Calculated properties

| Compound | Symmetry | Theory | Result |
|---|---|---|---|
| monoclinic AsLa4S2Si | P2/m, no. 10 | r²SCAN+rVV10 | band centre from the Fermi level (filled shells, As 4s) -10.31 eV; electrons per atom (filled shells, As 4p) 3.7; band centre from the Fermi level (filled shells, As 4p) -2.34 eV; electrons per atom (filled shells, S 3p) 4.6; band centre from the Fermi level (filled shells, S 3p) -4.19 eV |
| orthorhombic CsNiPu2S4 | Cmcm, no. 63 | DFT-r2SCAN | band centre from the Fermi level (filled shells, Pu 5f) -0.94 eV; electrons per atom (filled shells, S 3p) 4.6; band centre from the Fermi level (filled shells, S 3p) -3.63 eV |
| orthorhombic BiIn2 | Cmcm, no. 63 | r²SCAN+rVV10 | band centre from the Fermi level (filled shells, Bi 6p) -2.84 eV |
| orthorhombic CdEu2P2 | Cmc21, no. 36 | r²SCAN+rVV10 | band centre from the Fermi level (filled shells, P 3p) -2.98 eV |
| Y8As3PSe4 | R-3m | DFT-r2SCAN | band centre from the Fermi level (filled shells, P 3p) -3.49 eV; electrons per atom (filled shells, Se 4p) 4.7; band centre from the Fermi level (filled shells, Se 4p) -4.83 eV |
| orthorhombic Ba2PdS5U | Cmc21, no. 36 | r²SCAN+rVV10 | band centre from the Fermi level (filled shells, U 5f) -1.15 eV; electrons per atom (filled shells, S 3p) 4.8; band centre from the Fermi level (filled shells, S 3p) -2.79 eV |
| monoclinic Nb2NiS4Se2 | C2/m, no. 12 | r²SCAN+rVV10 | band centre from the Fermi level (filled shells, S 3p) -3.52 eV |
| Sc4ZnGeC2 | P-6m2 | DFT-r2SCAN | band centre from the Fermi level (filled shells, Ge 4p) -2.13 eV; electrons per atom (filled shells, C 2p) 3.5; band centre from the Fermi level (filled shells, C 2p) -2.11 eV |
| monoclinic Ca3Sb3Yb | Cc, no. 9 | r²SCAN+rVV10 | band centre from the Fermi level (filled shells, Sb 5p) -1.50 eV |
| Ni5InSe8 | F-43m | DFT-r2SCAN | band centre from the Fermi level (filled shells, Se 4p) -3.55 eV |
| La6Ge2SiTe3 | C2/m | r²SCAN+rVV10 | band centre from the Fermi level (filled shells, Ge 4p) -0.75 eV; electrons per atom (filled shells, Si 3p) 3.2; band centre from the Fermi level (filled shells, Si 3p) -0.75 eV; electrons per atom (filled shells, Te 5s) 1.6; band centre from the Fermi level (filled shells, Te 5s) -11.16 eV; electrons per atom (filled shells, Te 5p) 4.5 |
| rhombohedral Ge2Se4V | R-3m, no. 166 | r²SCAN+rVV10 | band centre from the Fermi level (filled shells, Se 4p) -3.19 eV |
| orthorhombic GaLu3Se2 | Immm, no. 71 | DFT-r2SCAN | band centre from the Fermi level (filled shells, Ga 4p) -1.54 eV; electrons per atom (filled shells, Se 4p) 4.6; band centre from the Fermi level (filled shells, Se 4p) -4.89 eV |
| monoclinic La6Sb2SiTe3 | C2/m, no. 12 | r²SCAN+rVV10 | band centre from the Fermi level (filled shells, Te 5p) -3.64 eV |
| monoclinic Ce2Rb3S6Sn | C2/m, no. 12 | r²SCAN+rVV10 | band centre from the Fermi level (filled shells, Sn 5s) -5.07 eV; electrons per atom (filled shells, Sn 5p) 1.6; electrons per atom (filled shells, S 3p) 4.8; band centre from the Fermi level (filled shells, S 3p) -2.40 eV |
| Ag2PbCuBr6 | P1 | r²SCAN+U+rVV10 | band centre from the Fermi level (filled shells, Cu 3d) -3.24 eV; electrons per atom (filled shells, Br 4p) 5.5; band centre from the Fermi level (filled shells, Br 4p) -2.65 eV |
| orthorhombic Se2Sn2Te | Immm, no. 71 | r²SCAN+rVV10 | band centre from the Fermi level (filled shells, Te 5p) -2.26 eV; electrons per atom (filled shells, Se 4p) 4.4; band centre from the Fermi level (filled shells, Se 4p) -3.14 eV |
| orthorhombic La5S4Se | Immm, no. 71 | r²SCAN+rVV10 | band centre from the Fermi level (filled shells, S 3p) -4.64 eV |
| orthorhombic Bi4In2Sr3 | Pnnm, no. 58 | r²SCAN+rVV10 | band centre from the Fermi level (filled shells, Bi 6p) -1.96 eV |
| tetragonal Nb2Se8Te | I422, no. 97 | r²SCAN+rVV10 | band centre from the Fermi level (filled shells, Se 4p) -3.43 eV |
| tetragonal AgBi4La2Rh | P-4m2, no. 115 | r²SCAN+rVV10 | band centre from the Fermi level (filled shells, Ag 4d) -5.43 eV; electrons per atom (filled shells, Bi 6s) 1.7; band centre from the Fermi level (filled shells, Bi 6s) -11.00 eV; electrons per atom (filled shells, Bi 6p) 3.3; band centre from the Fermi level (filled shells, Bi 6p) -2.61 eV |
| triclinic Al2CuSSe3 | P1, no. 1 | DFT-r2SCAN | band centre from the Fermi level (filled shells, S 3p) -2.92 eV |
| rhombohedral NaSb2Sn2 | R-3m, no. 166 | r²SCAN+rVV10 | band centre from the Fermi level (filled shells, Sb 5p) -2.07 eV |
| tetradymite-type Hf2PTe2 | - | r²SCAN+rVV10 | band centre from the Fermi level (filled shells, Te 5p) -2.69 eV |